DFT results

La2NiAlO6 in #148 by PET-OMat-S (machine-learned potential) => unit cell volume (hexagonal axes) 347.6 Å³, number of formula units Z 3, volume per atom 11.59 Å³
CaHfN2 in #129 by r2SCAN+SOC => unit cell volume 125.4 Å³, number of atoms in the cell 8, volume per atom 15.68 Å³